Simulation summary

Crystal, Space group, System, Theory, Remark, Result
ordered Mg₀.₈Cd₀.₂S, I4̄m2, conduction electrons, HSE06 with spin–orbit coupling, -, "S (600 K, doping 1e+18 cm⁻³) -416 uV/K; S (600 K, doping 1e+19 cm⁻³) -225 uV/K; S (600 K, doping 1e+20 cm⁻³) -74 uV/K"
In2GeS4, Pnma, holes, HSE06 with spin–orbit coupling, -, "S (600 K, doping 1e+18 cm⁻³) 609 uV/K; S (600 K, doping 1e+19 cm⁻³) 412 uV/K; S (600 K, doping 1e+20 cm⁻³) 225 uV/K; S (600 K, doping 1e+21 cm⁻³) 51 uV/K"
ordered Mg₀.₄Cd₀.₆Te₀.₂S₀.₈, I4̄m2, conduction electrons, r²SCAN with spin–orbit coupling, -, "S (600 K, doping 1e+18 cm⁻³) -376 uV/K; S (600 K, doping 1e+19 cm⁻³) -190 uV/K; S (600 K, doping 1e+20 cm⁻³) -62 uV/K"
Al₂Ge₂O₇, C2/c, conduction electrons, HSE06 with spin–orbit coupling, -, "S (600 K, doping 1e+18 cm⁻³) -466 uV/K; S (600 K, doping 1e+19 cm⁻³) -271 uV/K; S (600 K, doping 1e+20 cm⁻³) -105 uV/K"
GaO₆Y₃, Cmc2₁, hole transport, r²SCAN with spin–orbit coupling, -, "S (600 K, doping 1e+18 cm⁻³) 727 uV/K; S (600 K, doping 1e+19 cm⁻³) 529 uV/K; S (600 K, doping 1e+20 cm⁻³) 330 uV/K; S (600 K, doping 1e+21 cm⁻³) 136 uV/K"
In₂N₂Sr, P6₃/mmc, hole transport, HSE06 with spin–orbit coupling, -, "S (600 K, doping 1e+18 cm⁻³) 567 uV/K; S (600 K, doping 1e+19 cm⁻³) 370 uV/K; S (600 K, doping 1e+20 cm⁻³) 179 uV/K"
Ba₃Cl₂O₅Tb₂, I4/mmm, conduction electrons, r²SCAN with spin–orbit coupling, -, "S (600 K, doping 1e+18 cm⁻³) -540 uV/K; S (600 K, doping 1e+19 cm⁻³) -344 uV/K; S (600 K, doping 1e+20 cm⁻³) -158 uV/K; S (600 K, doping 1e+21 cm⁻³) -48 uV/K"
P₂Pd₃S₂Se₆, P3̄m1, hole transport, r²SCAN with spin–orbit coupling, "The undoped crystal's own electrons and holes change the coefficient by 10 μV/K or more up to 10¹⁸ per cm³ at 900 K, and the second set's often at heavier doping and lower temperature too. Those values hang on the gap, and on giving electrons and holes the same relaxation time. r2SCAN usually makes a gap too narrow. HSE06 gives these bands a gap of 2.07 eV", "S (600 K, doping 1e+18 cm⁻³) 686 uV/K; S (600 K, doping 1e+19 cm⁻³) 488 uV/K; S (600 K, doping 1e+20 cm⁻³) 296 uV/K; S (600 K, doping 1e+21 cm⁻³) 132 uV/K"
potassium cadmium trichloride, Pnma, conduction electrons, HSE06 with spin–orbit coupling, -, "S (600 K, doping 1e+18 cm⁻³) -472 uV/K; S (600 K, doping 1e+19 cm⁻³) -278 uV/K; S (600 K, doping 1e+20 cm⁻³) -109 uV/K"
Al₂GaTe₃, C2/m, hole transport, HSE06 with spin–orbit coupling, -, "S (600 K, doping 1e+18 cm⁻³) 588 uV/K; S (600 K, doping 1e+19 cm⁻³) 390 uV/K; S (600 K, doping 1e+20 cm⁻³) 199 uV/K; S (600 K, doping 1e+21 cm⁻³) 58 uV/K"
Aurivillius-phase strontium bismuth niobate, Cmc2₁, conduction electrons, HSE06 with spin–orbit coupling, -, "S (600 K, doping 1e+18 cm⁻³) -628 uV/K; S (600 K, doping 1e+19 cm⁻³) -430 uV/K; S (600 K, doping 1e+20 cm⁻³) -234 uV/K; S (600 K, doping 1e+21 cm⁻³) -67 uV/K"
Au₃La₃Sb₄, I4̄3d, conduction electrons, HSE06 with spin–orbit coupling, -, "S (600 K, doping 1e+18 cm⁻³) -508 uV/K; S (600 K, doping 1e+19 cm⁻³) -316 uV/K; S (600 K, doping 1e+20 cm⁻³) -162 uV/K; S (600 K, doping 1e+21 cm⁻³) -64 uV/K"